Computed values

formula & space group & system & theory & average strain perpendicular to the loading direction [%] \\
\hline
Pb3SnSTe3 & R3m, #160 & +2% uniaxial deformation along [0001] & DFT-HSE06 & -0.481 \\
Sc4IrNi2Zn & R-3m & -0.5% uniaxial strain along [1-100] & DFT-r2SCAN & 0.158 \\
Fe2Co5Ni & I4/mmm, #139 & -2% uniaxial deformation along [001] & DFT-PBEsol & 0.819 \\
SrCoPdO6 & P-31m, #162 & -1% uniaxial deformation along [0001] & DFT-r2SCAN & 0.237 \\